Simulation summary

| Crystal | Symmetry | System | Method | Remark | Result |
|---|---|---|---|---|---|
| β-hafnium nitride chloride | - | electrons in the conduction band | HSE06 + spin-orbit coupling | - | Seebeck coefficient at 600 K (doping 1e+18 per cm³) -653 μV/K; Seebeck coefficient at 600 K (doping 1e+19 per cm³) -454 μV/K; Seebeck coefficient at 600 K (doping 1e+20 per cm³) -256 μV/K; Seebeck coefficient at 600 K (doping 1e+21 per cm³) -72 μV/K |
| ordered CdSb0.5As0.5 | No. 29 | - | AMSET without the carriers' screening of phonons (r²SCAN's bands fitted to HSE06's, with spin-orbit coupling) | - | Seebeck coefficient with 10¹⁹ electrons per cm³ at 600 K by AMSET -340 μV/K; rate at which polar phonons scatter electrons in the pure crystal at 600 K 47.8 per ps; share of polar phonons in the pure crystal's scattering of electrons at 600 K 89 %; conductivity with 10¹⁹ electrons per cm³ at 600 K by AMSET 203 S/cm |
| LaZn10Al2 | No. 69 | - | r2SCAN meta-GGA | - | quadrupole coupling size (Al) 2.76 MHz; highest NQR line (Al) 0.741 MHz |
| WNi2Rh2 | No. 12 | - | r2SCAN meta-GGA | - | absorption of a small sphere in water (400 to 700 nm) 8.0 μm²/μm³; absorption of a small sphere in water (700 to 1350 nm) 3.3 μm²/μm³ |
| Sr5Co2N4 | No. 130 | - | r2SCAN meta-GGA | - | bulk over shear modulus 2.05; longitudinal sound speed 4.68 km/s; transverse sound speed 2.54 km/s; mean sound speed 2.84 km/s; Debye temperature 306 K; minimum lattice thermal conductivity 0.71 W/(m K) |
| alpha-quartz silicon dioxide | No. 154 | Al–F complex (AlSi–FO) | HSE06 hybrid DFT | - | binding energy (positive if they attract) (Fermi level at the valence band's top) 0.77 eV; binding energy (positive if they attract) (Fermi level at mid-gap) 2.18 eV; binding energy (positive if they attract) (Fermi level at the conduction band's bottom) -0.91 eV |
| Ti2Sn3O10 | No. 35 | electrons in the conduction band | HSE06 + spin-orbit coupling | - | Seebeck coefficient at 900 K (doping 1e+18 per cm³) -666 μV/K; Seebeck coefficient at 900 K (doping 1e+19 per cm³) -468 μV/K; Seebeck coefficient at 900 K (doping 1e+20 per cm³) -274 μV/K; Seebeck coefficient at 900 K (doping 1e+21 per cm³) -110 μV/K |
| LiRuO3 | No. 148 | - | r2SCAN meta-GGA | - | density 4.91 g/cm³; energy above competing phases 26 meV/atom; cohesive energy 4.73 eV/atom |
| Sc3Ni7B2 | No. 194 | - | r2SCAN meta-GGA | - | energy of formation -0.6 eV per atom |
| BeSiSb2 | No. 122 | - | r²SCAN+rVV10 | - | field gradient Vzz (Be) -0.011 ×10²¹ V/m²; field gradient's asymmetry (Be) 0.00; quadrupole coupling size (Be) 0.014 MHz; highest NQR line (Be) 0.007 MHz; field gradient Vzz (Si) 0.116 ×10²¹ V/m²; field gradient's asymmetry (Si) 0.00 |
| Fe15Ge | No. 65 | - | r2SCAN meta-GGA | - | site moments (Ge) -0.11 μB |
| C12H10CoN2O6 | C2/c | - | r²SCAN+rVV10 | - | electrons per atom (filled shells, N 2p) 3.3; band centre from the valence band top (filled shells, N 2p) -5.24 eV; electrons per atom (filled shells, H 1s) 0.5; band centre from the valence band top (filled shells, H 1s) -7.19 eV; electrons per atom (filled shells, Co 3d) 7.2; band centre from the valence band top (filled shells, Co 3d) -1.84 eV |
| zinc-blende GaAs | F-43m | C on As's site next to Cu on Ga's site | HSE06 hybrid DFT | shallow levels aren't counted | lowest stable charge -3 e |
| Pr3Hg8 | R-3m | - | Meep, on r²SCAN | - | contrast of the mask's dense lines 94.7 %; mask's difference in best focus between two pitches 15.6 nm |
| Li2Cr2TiS6 | No. 12 | - | r2SCAN meta-GGA | - | volume 17 Å³ per atom |
| Tl3CeY2Te6 | No. 12 | - | r²SCAN+rVV10 | - | net moment 0.0 μB per atom |
| η-AuSn4 | No. 68 | - | PBEsol + spin-orbit coupling | - | resistivity at 300 K (a) 28 μΩ cm; resistivity at 300 K (b) 33 μΩ cm; resistivity at 300 K (c) 32 μΩ cm |
| SrAl2 | Imma | - | r2SCAN meta-GGA | - | electron phonon coupling lambda 0.14; three lowest branches share of lambda 20 %; superconducting temperature 0.00 K; superconducting temperature anisotropic 0.00 K; Sommerfeld coefficient with phonon enhancement 1.3 mJ/(K² mol of formula units); states of both spins at Fermi level 0.16 per eV per atom |
| CdFe2F6 | No. 136 | - | r²SCAN+U | - | mean electron mass 0.52 electron masses |
| NiCu4 | No. 87 | +2.4% biaxial strain in (001), no Poisson relaxation | EAM (force field) | - | energy relative to the unstrained cell 12.51 meV/atom; mean in-plane stress, positive in tension 6.827 GPa |
| ordered CdIBr0.5Cl0.5(010) slab | No. 36 | - | r2SCAN meta-GGA | - | surface ionization energy 6.6 eV |
| α-Mg3Sb2 (0001)/cubic Si (100) junction, lattice match 2 | - | - | r²SCAN+rVV10 | - | work of separation 1.26 J/m²; shortest distance across 2.63 Å; interface dipole -1.53 eV |
| Rb2K2CdP2 | No. 166 | - | BEEF-vdW | - | volume 40 Å³ per atom |
| Hf2Ge | I4/mcm | (101) surface, ending in Hf over Ge | r2SCAN meta-GGA | - | work function 3.5 eV |
| HfZrTiNiPd3As4 | Pm | - | r2SCAN meta-GGA | - | quadrupole coupling size (Zr) 11.1 MHz; highest NQR line (Zr) 3.30 MHz; field gradient Vzz (Ti) -1.64 ×10²¹ V/m²; field gradient's asymmetry (Ti) 0.40; quadrupole coupling size (Ti) 9.80 MHz; highest NQR line (Ti) 2.06 MHz |
| BaCaMgP2 | No. 36 | - | r²SCAN+rVV10 | - | bulk modulus 49 GPa |
| Mg4MnSe2Te3 | No. 44 | - | HSE06 hybrid DFT | not the ground state | mean electron mass 0.18 electron masses |
| Pd3In | No. 221 | - | DFT (PBEsol) | - | computed band gap 0.0 eV |
| NiGa14AlO24 | No. 1 | - | HSEsol | - | volume 10 Å³ per atom |
| HfNb2In | No. 44 | - | r2SCAN meta-GGA | - | permittivity at 633 nm (ε1) -3.5; permittivity at 633 nm (ε2) 21 |
| LiSrInF6 | No. 149 | - | r2SCAN meta-GGA | - | distance to the next valence band 0.00 eV |
| Mn3Co8Si5 | No. 221 | - | r2SCAN meta-GGA | - | density 7.46 g/cm³; energy above competing phases 5 meV/atom; cohesive energy 4.91 eV/atom; states at Fermi level 0.19 per eV per atom |